DFT results

Within DFT-r2SCAN, Hf2ZrRh (P4/mmm, no. 123) (-1.6% uniaxial strain along [110]) is found to have a lowest zone-center optical phonon frequency (negative if imaginary) of 76.00 cm^-1.

Within DFT-HSE06, NbW (Amm2, no. 38) is found to have a calculated bandgap energy of 0.00 eV.

Within DFT-r2SCAN, CaNb2N3 (11-20) (P6_3/mcm, no. 193) is found to have an electron work function of 3.04 eV.

Ca2SrCl6 (P-62m) (on the lattice of Ca2SrBr6) was studied in DFT-r2SCAN, where its lowest zone-center optical phonon frequency (negative if imaginary) equals -109.2 cm^-1.